We ran HSE on a vacancy on the Cd sublattice in Cd₂SiAs₄ [Pnma] (remark: further charges may be stable) and found that its (-/0) level relative to the valence band maximum is 0.02 eV, its (-/0) level's depth below the conduction band minimum is 0.75 eV, its (2-/-) level relative to the valence band maximum is 0.08 eV and its (2-/-) level's depth below the conduction band minimum is 0.69 eV.
When the (110) surface of SeI2 [P42/mnm] is calculated with r2SCAN+rVV10, the surface ionization potential is 5.50 eV.
We ran r²SCAN on NbPt₃Al₂ [P4/mmm] and found that its niobium electric field gradient (EFG) asymmetry parameter is 0.00, its principal component of the electric field gradient at the aluminum site is -0.61 ×10²¹ V/m² and its aluminum electric field gradient (EFG) asymmetry parameter is 0.00.
We ran r2SCAN+rVV10 with HSE06 band edges on a trigonal Nd₂O₃ (0001)/hexagonal MoSe₂ (0001) junction (remark: 4f levels left out) and found that its valence-band edge of Nd₂O₃ above that of MoSe₂ is -1.39 eV and its conduction-band edge of Nd₂O₃ above that of MoSe₂ is 2.48 eV.
When LaPd2Al3 [P6/mmm] is calculated with r²SCAN, the % change in a per 1% change in cell volume is 0.37 and the linear strain along c (%) per 1% increase in volume is 0.25.
When Na₂ZrSiO₅ [P2₁/c] is calculated with r²SCAN, the shortest Si–O bond length is 1.62 Å, the shortest Zr–O bond length is 2.00 Å and the shortest Na–O bond length is 2.33 Å.
When Ba₃Bi₄O₁₂ (3 1 0) [Im3̄m] is calculated with r²SCAN, the specific surface energy is 0.80 J/m².
When a vacancy–Ti defect pair (V_Si–Ti_Si) in 4H-silicon carbide [P6₃mc] is calculated with HSE (remark: Ti_Si–v_Si(-1) can rearrange into a lower defect; Ti_Si–v_Si can rearrange into a lower defect; v_Si can rearrange into a lower defect), the Eb for Fermi level in the middle of the gap (positive if bound) is 0.19 eV.
When a vacancy on the Ni sublattice in hexagonal perovskite barium nickelate (growth conditions most conducive to defect formation) is calculated with r2SCAN with HSE06 band edges, the E_form at the VBM (q = +1) is 3.52 eV, the E_form at the VBM (q = 0) is 4.75 eV, the E_form at the VBM (q = -1) is 6.28 eV and the E_form at the VBM (q = -4) is 12.06 eV.
We ran r²SCAN on the (101) surface of YNi6Si6 [P-4b2] (ending in NiSi2 over Ni2Si) and found that its work function is 4.77 eV.
We ran r²SCAN on ErCrB₄ [Pbam] (remark: metallic, and in good metals electrons carry most of the heat) and found that its Pugh's ratio B/G is 0.97, its longitudinal speed of sound is 8.15 km/s, its transverse sound velocity is 5.37 km/s, its Debye velocity is 5.88 km/s, its Debye characteristic temperature is 823 K and its lower limit of lattice thermal conductivity is 2.3 W/(m·K).
We ran r2SCAN + SOC on CsSnSe₃ [P1̄] (remark: The undoped crystal's own electrons and holes change the coefficient by 10 μV/K or more up to 10¹⁸ per cm³ at 900 K, and the second set's often at heavier doping and lower temperature too. Those values hang on the gap, and on giving electrons and holes the same relaxation time. r2SCAN usually makes a gap too narrow. HSE06 gives these bands a gap of 1.89 eV) and found that its Seebeck coefficient S of the undoped material in its most conductive direction at 900 K is -703 uV/K, its 900 K undoped thermopower along the axis of second-highest σ is -508 uV/K and its Seebeck coefficient S of the undoped material at 900 K along the principal axis of lowest conductivity is -42 uV/K.
When double-layer CuC₆N₆H₄O₂ is calculated with r2SCAN+rVV10, the ideal work of separation is 0.269 J/m², the interlayer sliding stiffness is 11.0 GPa/nm and the vertical gap between the layers' outermost atomic centres is 1.432 Å.
We ran r2SCAN shifted to the HSE06 gap on pyrochlore Nd₂Tc₂O₇ and found that its direct-transition absorption onset at α = 10 × 10⁴ cm⁻¹ is 3.27 eV, its linear absorption coefficient (direct transitions, 589 nm) is 0.00 per μm and its limiting efficiency of a 0.5-micrometre-thick solar cell based on the direct absorption spectrum is 3.8 %.
When C₆H₁₀N₄O₄ [P1̄] is calculated with r2SCAN+rVV10, the pressure coefficient of the band gap dE_g/dP is -17.6 meV/GPa, the computed volumetric deformation potential of the energy gap is 0.27 eV, the computed rate of change of the minimum vertical gap with the natural logarithm of volume is 0.16 eV and the inverse volume compressibility is 15.5 GPa.
We ran r²SCAN on cubic cesium perchlorate and found that its Fröhlich polaron constant α of conduction electrons is 5.47, its conduction-band polaron binding energy is 127 meV, its m*_pol (electron) is 2.9 m_e and its mean polar LO phonon energy is 21 meV.
When CaLa3Fe4O12 [Pm] is calculated with r2SCAN+U, the principal component of the electric field gradient at the calcium site is -2.42 ×10²¹ V/m², the calcium electric field gradient (EFG) asymmetry parameter is 0.03, the absolute value of eQV_zz/h at the calcium nucleus is 2.39 MHz and the highest NQR transition frequency for Ca is 0.512 MHz.
We ran r²SCAN on ScZrAuIn [P4mm] and found that its Sc 3d orbital occupancy per atom is 1.9, its occupied Sc 3d band center relative to the Fermi level is -1.98 eV, its Zr 4d orbital occupancy per atom is 3.1, its occupied Zr 4d band center relative to the Fermi level is -1.75 eV, its Au 5d orbital occupancy per atom is 9.5 and its occupied Au 5d band center relative to the Fermi level is -5.19 eV.
When AgSnF₆ [P1̄] is calculated with r²SCAN, the mean density of states in a window of roughly ±0.4 eV centred on EF is 0.400 states/eV per atom.
When V₄Ir₅Ga [P4/mmm] is calculated with r²SCAN, the formation energy is -0.56 eV per atom.
When Ca₂MnAs₂ [Ibam] is calculated with r²SCAN, the elastic constant C44 is 31.2 GPa, the elastic constant C55 is 43.1 GPa and the elastic constant C66 is 28.5 GPa.
We ran r²SCAN on Tl₂PbSnF₆ [P1] and found that its me* (5° from [11̄1]) is 0.70 m_e, its me* (18° from [101̄]) is 0.96 m_e and its electron effective mass at 18° from the b axis is 1.3 m_e.
We ran r²SCAN on BaSrCa₂Zn [P4/mmm] and found that its plasma energy ħω_p is 2.47 eV, its Fermi-surface rms average of vF is 3.37 ×10⁵ m/s, its interconnect figure of merit ρλ is 29.7 ×10⁻¹⁶ Ω m², its smallest intraband plasma frequency is 2.38 eV, its maximum Drude plasma frequency is 2.51 eV and its ρλ product along the best axis is 29.1 ×10⁻¹⁶ Ω m².
When U₂PH₂S [P3̄m1] is calculated with r²SCAN, the D(EF) is 0.32 per eV per atom.